Computed values

With r²SCAN, we obtain for NiRuSe4 [P21/c] (remark: may be too low, without LO-TO splitting) a maximum phonon wavenumber of 269 cm⁻¹.
With r2SCAN+rVV10, we obtain for Hg(AsF6)Br [P1, triclinic] a maximum phonon wavenumber of 745 cm⁻¹ and an ωLO,max at Γ of 745 cm⁻¹.